Calculated properties

MnPbK2Br6 [R-3] by r2SCAN+U+rVV10 → net magnetic moment 0.00 μB per atom
Pu4CaO12 [C2/m] by r2SCAN+U → net magnetic moment 0.59 μB per atom
Ag2Hg5GeS8 [I-4m2] by r2SCAN+rVV10 → net magnetic moment 0.00 μB per atom
AgAl5Ti2 [Amm2] by PBEsol+SOC → net magnetic moment 0.01 μB per atom
AlCo2Zr2 [Immm] by r²SCAN → net magnetic moment 0.00 μB per atom
SnCdCs2Te4 [C2/c] by r2SCAN+rVV10 → net magnetic moment 0.00 μB per atom
Sc2LaGe3 [P63/mmc] by r²SCAN (remark: the magnetic order is undecided) → net magnetic moment 0.09 μB per atom
NiCo8 [I4/mmm] by r²SCAN → net magnetic moment 1.73 μB per atom